Within r2SCAN+rVV10, C12H10Cu3N36O2 in P-1 is found to have a magnetic polarization J of 0.019 T.

CaPdO3 in P6322 was studied in r²SCAN, where its rigidity modulus equals 48.1 GPa, its elastic modulus (E) equals 126 GPa, its Poisson's ratio ν equals 0.31, its calculated density equals 4.77 g cm⁻³, its bulk modulus equals 103 GPa and its AU equals 1.0.

Within r²SCAN, YMg4Cu2 in P42/mnm is found to have a R at λ = 450 nm of 64 %, a R at λ = 550 nm of 67 %, a R at λ = 633 nm of 73 % and a R at λ = 650 nm of 74 %.

Within r²SCAN, ordered Mg0.5Zn0.5O in P3m1 is found to have an electron effective mass of 0.29 m₀.